Calculated properties

formula & functional & result \\
\hline
takedaite (Ca$_{3}$(BO$_{3}$)$_{2}$) & r2SCAN0 & total magnetic moment 0.00 μB per formula unit \\
antiperovskite Fe$_{3}$RhN & PBE & total spin moment per formula unit 9.06 μB \\